Computed values

Within r2SCAN, Cu2MnSiSe4 (I-42m) (+1.6% biaxial strain in the (001) plane) is found to have a total magnetic moment per atom of 0.62 μB/atom.
Rb2CuCl4 (rubidium tetrachlorocuprate) (Cmce) was studied in LAK, where its total magnetic moment per atom equals 0.14 μB/atom.
Co13Pd3 (Amm2) was studied in r2SCAN, where its total magnetic moment per atom equals 1.56 μB/atom.
Within r2SCAN, Ag7Ni2 (I4/mmm) (starting from the Immm structure) is found to have a total magnetic moment per atom of 0.12 μB/atom.
C12H8CuN4O2 (P21) was studied in r²SCAN+rVV10, where its total magnetic moment per atom equals 0.04 μB/atom.
Ir6BeGa4Si (P4mm) was studied in r2SCAN, where its total magnetic moment per atom equals 0.00 μB/atom.
CsYZnTe3 (Cmcm) was studied in r2SCAN, where its total magnetic moment per atom equals 0.00 μB/atom.
Within r2SCAN, TiNbO4 (I-4m2) (+2.25% [100]/[001] shear strain) is found to have a total magnetic moment per atom of 0.13 μB/atom.
Within HSE06, Al2SiO5 (Cmcm) is found to have a total magnetic moment per atom of 0.00 μB/atom.
Yb(SeO3)F (ytterbium selenite fluoride) (P-1) was studied in r2SCAN, where its total magnetic moment per atom equals 0.00 μB/atom.
LaEu2SnN (P4/mmm) was studied in r²SCAN+rVV10, where its total magnetic moment per atom equals 2.80 μB/atom.
Within r2SCAN, AmGeO (R-3m) is found to have a total magnetic moment per atom of 0.00 μB/atom.
Y2TaO4(PO4) (I-4m2) was studied in r2SCAN, where its total magnetic moment per atom equals 0.00 μB/atom.
Within r2SCAN, CuGaF6 (R-3) is found to have a total magnetic moment per atom of 0.00 μB/atom.
Within r2SCAN, TmLuCl6 (C2/c) (remark: 4f moments left out) is found to have a total magnetic moment per atom of 0.00 μB/atom.
Within r2SCAN, Ag2InF6 (P42/mnm) is found to have a total magnetic moment per atom of 0.11 μB/atom.